First-principles data

- Be2SnSiAs4 in Pc: the study of doping limits (r²SCAN, against HSE06's band edges) p-type doping limit above the valence-band top -0.57 eV, n-type doping limit below the conduction-band bottom -0.01 eV
- MoBSe3 in P-3m1, No. 164: the study of doping limits (r²SCAN+rVV10, against HSE06's band edges) p-type doping limit above the valence-band top -1.32 eV, n-type doping limit below the conduction-band bottom -0.72 eV